When KInTe2 (I-4m2) is calculated with r2SCAN+rVV10, the net moment is 0.00 μB/formula unit. We ran r2SCAN+U on NaNiGaF6 (P-31c) (remark: the magnetic order is undecided) and found that its net moment is 2.00 μB/formula unit. We ran r2SCAN meta-GGA on Pr2ScSi2 (P4/mbm) (remark: 4f moments left out; the magnetic order is undecided) and found that its net moment is 0.43 μB/formula unit. When CaSbI2 (P-3m1) is calculated with rev-vdW-DF2, the net moment is 0.00 μB/formula unit. When t-AlF3 is calculated with r2SCAN meta-GGA, the net moment is 0.00 μB/formula unit. We ran r2SCAN meta-GGA on RbVP2S7 (C2) and found that its net moment is 0.00 μB/formula unit. When CoAg (R-3m) is calculated with r2SCAN-L (remark: another spin order may be lower), the net moment is 1.74 μB/formula unit. When AlSbSiO6 (Pnc2) is calculated with r2SCAN+rVV10, the net moment is 0.00 μB/formula unit.